DFT results

Sr₂TaSnO₆ (space group P4/mmm) by DFT-PBE => unit cell volume (Z = 1) 142.9 Å³
Rb₄MgCdPb₂ (space group C2/m) by DFT-r2SCAN => unit cell volume (16 atoms) 696.0 Å³
Ta₅Sn₄ (space group I4/m) by DFT-r2SCAN => unit cell volume 372.6 Å³, number of atoms in the cell 18, volume per atom 20.70 Å³
WMo3N4 (space group P-3m1) by DFT-PBE => unit cell volume 80.91 Å³, number of atoms in the cell 8
AgSO4 (space group Pnma) by DFT-r2SCAN => unit-cell volume 323.8 Å³, number of atoms in the cell 24
BiAlB2O6 (space group C2) by SevenNet-0 (machine-learned potential) => cell volume V (20 atoms) 294.6 Å³
LaF3 (space group P63/mmc) by DFT-PBEsol => unit-cell volume (Z = 2) 107.6 Å³, volume per atom 13.45 Å³
NiRhF₆ (space group R3̄) by DFT-r2SCAN => unit cell volume (hexagonal axes) 282.0 Å³, number of atoms in the cell 24, volume per atom 11.75 Å³
Al(SO4)F (space group P212121) by DFT-HSE06 => cell volume 325.9 Å³, number of atoms in the cell 28
half-Heusler ZrCoSb by DFT-r2SCAN => volume of the conventional unit cell 222.9 Å³, number of formula units Z 4
WS₃ (space group P6/mmm) by DFT-r2SCAN => unit cell volume (Z = 3) 330.9 Å³
MgB4 (space group Pnma) by DFT-r2SCAN => conventional cell volume (20 atoms) 177.4 Å³
Li₄WO₅ (space group I4) by DFT-PBEsol => unit-cell volume 175.9 Å³, number of atoms in the cell 20
KTlCl₄ (space group I4₁/a) by r2SCAN+rVV10 => cell volume (24 atoms) 706.8 Å³
Co₃Cu (space group P4/mmm) by SevenNet-l3i5 (machine-learned potential) => unit cell volume (Z = 1) 44.23 Å³, volume per atom 11.06 Å³
AgCuGeTe3 (space group Cm) by SevenNet-l3i5 (machine-learned potential) => conventional cell volume 358.7 Å³, number of atoms in the cell 12